Computed values

Within r2SCAN with HSE06 band edges, the Zr3Cu–a-SiO2 interface (remark: a learned potential made the glass; doubtful) is found to have a φBp of 5.71 eV.